We ran PBEsol on Ti3WN4 (Cmm2, No. 35) (remark: without LO-TO splitting) and found that its maximum zone-center phonon frequency (no LO-TO splitting) is 614 cm^-1.
When VMnCoNi (Pmmm) is calculated with PBEsol (remark: doubtful; without LO-TO splitting), the maximum zone-center phonon frequency (no LO-TO splitting) is 300 cm^-1.
When TeS2 (R-3m, No. 166) is calculated with HSE06+D3 (remark: without LO-TO splitting), the maximum zone-center phonon frequency (no LO-TO splitting) is 313 cm^-1.
When MgCd3Te4 (Pmm2) (+1.2% shear strain between [001] and [010]) is calculated with r2SCAN (remark: without LO-TO splitting), the maximum zone-center phonon frequency (no LO-TO splitting) is 252 cm^-1.